Computed values

Calculations on the (011) surface of C4H12N2O10P2V2 (P21/c) (ending in O over H) with r2SCAN+U+rVV10 yield a surface energy σ of 0.61 J m⁻².
With r2SCAN, we obtain for the (010) face of AsRuTe (P2₁/c) (terminated by As over Te) a surface energy σ of 1.12 J m⁻².